DFT results

When Se vacancy in OsSbSe (space group P21/c) is calculated with DFT-HSE06 (remark: further charges may be stable), the transition level above valence band (+1/0) is 0.61 eV, the transition level below conduction band (+1/0) is 1.18 eV, the transition level above valence band (0/-1) is 0.69 eV, the transition level below conduction band (0/-1) is 1.10 eV, the transition level above valence band (-1/-2) is 0.89 eV and the transition level below conduction band (-1/-2) is 0.90 eV.
We ran DFT-HSE06 on a Vac_Bi center in Bi2O2(SO4) (space group C2/c, no. 15) and found that its transition level above valence band (+2/+1) is 0.73 eV, its transition level below conduction band (+2/+1) is 3.31 eV, its transition level above valence band (+1/-3) is 1.12 eV and its transition level below conduction band (+1/-3) is 2.91 eV.
When a Sc_Hf center in rutile HfO2 (space group P42/mnm, no. 136) is calculated with DFT-HSE06 (remark: further charges may be stable), the transition level above valence band (+1/-1) is 0.32 eV and the transition level below conduction band (+1/-1) is 5.31 eV.
We ran DFT-HSE06 on a Mg_Al center in AlSnSbO6 (space group P-31c, no. 163) (remark: further charges may be stable) and found that its transition level above valence band (0/-1) is 0.82 eV and its transition level below conduction band (0/-1) is 2.74 eV.
When the (Hf_Al–Si_Al) defect complex in theta-Al2O3 is calculated with DFT-r2SCAN, the transition level above valence band (+2/0) is 4.04 eV, the transition level above valence band (0/-1) is 5.19 eV and the transition level above valence band (-1/-2) is 5.53 eV.
When a S_O center in C22H24N4O4Zn (space group P-1, no. 2) (2i Wyckoff site with reduced coordinates (0.16, 0.16, 0.03)) is calculated with r2SCAN+rVV10 with HSE06 band edges, the transition level above valence band (+1/0) is 0.21 eV and the transition level below conduction band (+1/0) is 2.65 eV.
When Sm on Sr's site in SrAlF5 (space group P21/c) (site 4e at 0.18 0.22 0.36) is calculated with DFT-HSE06 (remark: 4f levels left out), the transition level above valence band (+1/0) is 8.70 eV and the transition level below conduction band (+1/0) is 1.12 eV.
When a Vac_O center in Ca3Al2O6 (space group I4/mmm, no. 139) (8g site at (0, 0.5, 0.08)) is calculated with r2SCAN with HSE06 band edges, the transition level above valence band (+2/+1) is 2.84 eV, the transition level below conduction band (+2/+1) is 1.37 eV, the transition level above valence band (+1/0) is 3.08 eV, the transition level below conduction band (+1/0) is 1.13 eV, the transition level above valence band (0/-1) is 3.52 eV and the transition level below conduction band (0/-1) is 0.68 eV.
When a Ni_Cu center in LaBiCu2O2Se2 (space group P4mm, no. 99) is calculated with DFT-HSE06, the transition level above valence band (+1/0) is 0.45 eV and the transition level below conduction band (+1/0) is 0.56 eV.
When F on S's site in chalcopyrite CuGaS2 (space group I-42d) is calculated with DFT-HSE06, the transition level above valence band (+1/-1) is 1.41 eV and the transition level below conduction band (+1/-1) is 0.74 eV.
We ran r2SCAN+rVV10 with HSE06 band edges on a Zr_La center in La3Au3Bi4 (space group I-43d, no. 220) and found that its transition level above valence band (+1/0) is 0.77 eV and its transition level below conduction band (+1/0) is 0.00 eV.
We ran r2SCAN with HSE06 band edges on Al on Zr's site in c-Zr3N4 (space group I-43d) and found that its transition level above valence band (+1/-1) is 0.19 eV and its transition level below conduction band (+1/-1) is 1.37 eV.
When a vanadium-for-Mg substitution in Mg2CdTe3 (space group Cc, no. 9) (Wyckoff position 4a (0, 0.08, 0)) is calculated with DFT-HSE06, the transition level above valence band (+1/0) is 0.90 eV and the transition level below conduction band (+1/0) is 1.81 eV.
We ran DD-RSH-CAM on a La_Sr center in SrCu2O2 (space group I41/amd, no. 141) (remark: further charges may be stable) and found that its transition level above valence band (+1/-1) is 3.81 eV and its transition level below conduction band (+1/-1) is 0.38 eV.
When a Eu_Ca center in Ca2MgO3 (space group P-3m1, no. 164) is calculated with DFT-HSE06, the transition level above valence band (+1/0) is 3.55 eV and the transition level below conduction band (+1/0) is 2.18 eV.
When a Vac_O center in rutile GeO2 is calculated with PBE0, the transition level above valence band (+2/0) is 3.02 eV.